DFT results

When Ba2CaAl2As4 (C2/m) is calculated with GGA-PBEsol, the lowest optical phonon frequency at Γ (imaginary shown as negative) is 53.90 cm^-1, the coefficient of linear expansion at room temperature averaged over the three principal axes is 14.06 ppm/K, the macroscopic Grüneisen parameter at room temperature is 1.274, the C_p at room temperature is 214.92 J/(mol K) and the standard entropy at 298.15 K is 326.61 J/(mol K). When CaLaCdCu (F-43m) is calculated with r²SCAN, the lowest optical phonon frequency at Γ (imaginary shown as negative) is 57.87 cm^-1, the coefficient of linear expansion at room temperature averaged over the three principal axes is 17.02 ppm/K, the macroscopic Grüneisen parameter at room temperature is 1.504, the C_p at room temperature is 101.96 J/(mol K) and the standard entropy at 298.15 K is 189.64 J/(mol K).